Simulation summary

r²SCAN+U run on orthorhombic perovskite VScO3 finished: average electron effective mass = 5.70 m0
r²SCAN+rVV10 run on NaTlTeCl6 (P-31c) finished: average electron effective mass = 1.70 m0
TASK run on AgCaSb (No. 216) finished: average electron effective mass = 0.39 m0
r²SCAN+rVV10 run on PaYCa2Sb4 (No. 10) finished: average electron effective mass = 0.48 m0
LDA run on Rb3PSe4 (No. 217) finished: average electron effective mass = 0.61 m0
PBEsol run on YAl2CNO (R-3m) (remark: doubtful: the gap is so narrow that the bands may be inverted) finished: average electron effective mass = 0.35 m0
HSE06 run on LaNa3Cl6 (No. 146) finished: average electron effective mass = 2.51 m0
r2SCAN run on TiCs2F2I4 (No. 12) (remark: doubtful) finished: average electron effective mass = 2.14 m0
r2SCAN run on ordered Sr0.5Ca0.5S3 (No. 81) finished: average electron effective mass = 0.65 m0
r2SCAN run on RhScNd2O6 (No. 14) finished: average electron effective mass = 1.20 m0
r²SCAN+U run on LiCo(CO3)2 (R-3) finished: average electron effective mass = 7.10 m0
r²SCAN+D3(BJ)+SOC run on GaAgSTe (No. 9) finished: average electron effective mass = 0.13 m0
EV93 run on Sn2ZrS6 (No. 163) finished: average electron effective mass = 0.58 m0
r2SCAN run on ZrBiAgS4 (No. 74) finished: average electron effective mass = 0.51 m0
r²SCAN+rVV10 run on KSbS2 (No. 15) finished: average electron effective mass = 0.61 m0
r²SCAN+U run on Mn5SnP6O24 (No. 1) finished: average electron effective mass = 5.00 m0
r²SCAN+rVV10 run on U2LaK3S6 (No. 12) finished: average electron effective mass = 0.34 m0
PBEsol run on Al2ScYN4 (No. 12) (remark: doubtful) finished: average electron effective mass = 0.33 m0
r²SCAN+U run on GaNiCsF6 (No. 149) finished: average electron effective mass = 31.00 m0
r²SCAN+rVV10 run on C14H18N4O2S2Si (No. 5) finished: average electron effective mass = 3.00 m0
r²SCAN+U run on VLi5O4F (No. 9) finished: average electron effective mass = 6.00 m0
r²SCAN+rVV10 run on NH4H2PO3 (No. 14) finished: average electron effective mass = 2.50 m0
LDA+U+SOC run on MnTiO4 (No. 13) (remark: not the ground state) finished: average electron effective mass = 1.07 m0
WC run on Zn3Cd3S4Se2 (No. 156) finished: average electron effective mass = 0.11 m0